Simulation summary

tetragonal Pb4CdTeSe4 (I4/m, #87) was studied in r²SCAN, where its unit cell volume (Z = 2) equals 586.2 Å³.

cubic K2IrH6 (Fm-3m, #225) was studied in r²SCAN, where its unit cell volume (Z = 4) equals 546.5 Å³.